Compound & Space group & Theory & Result \\
\hline
MgPtGe2 & Cmcm & DFT-r2SCAN & N_5d(E_F) of Pt in states/(eV·Pt atom) 0.20; N_4s(E_F) of Ge in states/(eV·Ge atom) 0.10; N_4p(E_F) of Ge in states/(eV·Ge atom) 0.23 \\
Sc2Zr & Cmcm & DFT-r2SCAN & nearest-neighbour spacing d(Zr–Zr) 3.15 angstrom; Sc–Zr nearest-neighbor distance 3.18 angstrom \\